DFT-HSE06 predicts that Au₂Tl₂I₃Br₅ (P1) (remark: doubtful: it includes the strain energy of another functional's geometry) has an energy relative to the composition-weighted average of AuTlBr₄ and AuTlI₄ in their C2/m forms of 1.969 meV/atom.

r²SCAN+rVV10 gives the Au (111)/SnWO₄ (010) interface (remark: this method failed a lab check: work of separation) a separation work of 0.72 J/m^2.

DFT-HSE06 gives Ca₂MnSbO₆ (P1̄) a calculated E_g of 2.7 eV.

vdW-DF3-opt2 predicts that Na2Be4(B2O5)(BO3)2 (P1) has a formation energy from the elements of -2.7 eV per atom.

r²SCAN+rVV10 shifted to the HSE06 gap predicts that AsI (C2/m) has a calculated E_onset − E_g of 0.09 eV, a direct absorption onset at α = 10 μm⁻¹ of 2.02 eV, a 589 nm absorption coefficient due to k-conserving transitions of 22 per μm and a theoretical maximum power conversion efficiency of a 0.5 μm thick solar cell from direct absorption of 29.2 %.

DFT-r2SCAN predicts that Ti₂CoNiIr₂Al₂ (P4̄m2) has a largest sphere-integrated spin magnetic moment of 1.50 μ_B.

r²SCAN+U+rVV10 gives MnNbPO₂(PO₄) (P2₁/c) a formation energy from the elements of -2.3 eV per atom.

PBE0 predicts that the (Sr_Zr + Hᵢ) complex in m-ZrO₂ (remark: the host may rearrange around Sr_Zr–H_i(+1)) has a (+1/-1) defect level above the top of the valence band of 1.48 eV.

r²SCAN+rVV10 predicts that rubidium chromium chloride (RbCrCl₃) (P1̄) (remark: not the ground state) has a maximum local spin moment of 3.582 μ_B.

r²SCAN+rVV10 predicts that tantalum rhenium oxide (TaReO₆) (P1) has a theoretical density of 6.92 g/cm³, an energy above the lowest-energy combination of other phases of 65 meV/atom and an atomization energy per atom of 6.41 eV per atom.

DFT-PBEsol predicts that LaLiIn₅ intermetallic (P4/mmm) has an electronic density of states near the Fermi level (within about 0.2 eV) of 0.419 states/eV per atom, a polycrystalline shear modulus in the Voigt-Reuss-Hill approximation of 28.51 GPa, a Young's modulus E in the Hill approximation of 71.67 GPa, a single-crystal elastic constant C11 of 87.59 GPa, a single-crystal elastic constant C12 of 22.29 GPa and a single-crystal elastic constant C13 of 31.58 GPa.

r²SCAN+U predicts that lanthanum nickel gallium oxide (La₂NiGaO₆) (P2₁/c) has a m_e* (DOS) of 2.4 mₑ, a 300 K effective density of conduction-band states N_C of 9.2e+19 cm^-3, an energy offset of the next same-spin conduction band of 0.00 eV, an exchange splitting between the conduction band minima of the two spin channels of 1.55 eV, an effective mass of holes of 1.0 mₑ and an effective hole mass for density of states calculations of 0.82 mₑ.

PBEsol+DMFT gives B2 CoGa a maximum PM-phase persistent d-shell moment of 0.214 μ_B, a largest instantaneous d-shell magnetic moment of 1.371 μ_B and a quasiparticle mass renormalisation of 1.484.

r²SCAN+rVV10 gives Ce₂PI₂ (P3̄m1) a magnetic moment on the cerium atom of 1.02 μ_B.

DFT-r2SCAN gives Sc₄Mg₃Cu intermetallic (P4/mmm) a CIELAB lightness of 79, a colour parameter a* of 1, a b* coordinate in CIELAB colour space of 4 and a chroma C* of 4.

DFT-r2SCAN gives calcium aluminum nitride (Ca₃Al₂N₄) (Pnnm) an electron effective mass m_e* along the a direction of 0.25 mₑ, an effective mass of electrons along the crystallographic c axis of 0.52 mₑ and a m_e* along b of 0.68 mₑ.